PET-MAD-S 1.6 (machine-learned potential) run on AgRhO2 in P63/mmc finished: unit-cell volume = 101.8 Å³, number of atoms in the cell = 8
r²SCAN run on tetragonal Ta₅W₄ in I4/mmm finished: unit-cell volume (18 atoms) = 305.6 Å³
rigid-ion Morse (force field) run on cubic Zn₄SnSiO₈ in F-43m finished: conventional cell volume = 586.5 Å³, number of atoms in the cell = 56
HSE run on ZnTe in F-43m finished: cell volume (Z = 4) = 232.6 Å³
r²SCAN run on rhombohedral BeHgZn₂S₄ in R3m finished: unit cell volume (hexagonal axes) = 472.2 Å³, number of formula units Z = 3
r²SCAN run on cubic CaCd₂In in Fm-3m finished: unit-cell volume (Z = 4) = 384.6 Å³
SOGGA11 run on monoclinic Sr₂GaSiN in P2₁/m finished: unit cell volume = 245.0 Å³, number of formula units Z = 2
r²SCAN run on Cr5BeB4 in P4/m finished: volume of the unit cell (10 atoms) = 84.70 Å³, volume per atom = 8.470 Å³